Computed values

compound	symmetry	functional	result
PbCdSn2Te4	Pmmm, no. 47	mBEEF	cell volume V 250.7 Å³; number of formula units Z 1
Ta2Ni3P4	Cmce, no. 64	DFT (PBE)	cell volume V (Z = 4) 466.9 Å³
InP	R-3m, no. 166	DFT (PBE)	cell volume V (hexagonal axes, 12 atoms) 320.3 Å³; volume per atom 26.69 Å³
ScYO3	P2_1/m, no. 11	MACE-MPA-0 (machine-learned potential)	cell volume V 149.4 Å³; number of formula units Z 2
α-quartz GeO2	P3_121, no. 152	HSEsol	cell volume V (9 atoms) 122.0 Å³; volume per atom 13.55 Å³
Cu2MoSe4	I-42m, no. 121	r²SCAN+D4	cell volume V (14 atoms) 328.0 Å³
TaTiCN	Pmn2_1, no. 31	r2SCAN meta-GGA	cell volume V 82.96 Å³; number of atoms in the cell 8; volume per atom 10.37 Å³
corundum-type V2O3	R-3c	r2SCAN meta-GGA	cell volume V (hexagonal axes) 297.3 Å³; number of formula units Z 6; volume per atom 9.910 Å³
CoNi2Rh2IrPt4	P4mm	DFT (PBEsol)	cell volume V 133.3 Å³; number of formula units Z 1; volume per atom 13.33 Å³
Pb2HgSe3	P-3m1, no. 164	DFT (PBE)	cell volume V (Z = 2) 336.7 Å³; volume per atom 28.05 Å³
CaGeO3 perovskite	Pnma	PET-MAD-S 1.6 (machine-learned potential)	cell volume V (20 atoms) 207.7 Å³
MoMnNi6	P4/mmm, no. 123	r2SCAN meta-GGA	cell volume V 91.28 Å³; number of atoms in the cell 8
BaNiO2	Cmcm, no. 63	r²SCAN+U	cell volume V (16 atoms) 251.2 Å³
hcp Ru	P63/mmc	DFT-LDA	cell volume V 26.04 Å³; number of atoms in the cell 2
SnGe3O4	Cmmm, no. 65	DFT (PBE)	cell volume V 229.4 Å³; number of formula units Z 2; volume per atom 14.34 Å³
Li2(H2PO4)2·H2O	P1, no. 1	r²SCAN+D4	cell volume V (19 atoms) 184.5 Å³; volume per atom 9.710 Å³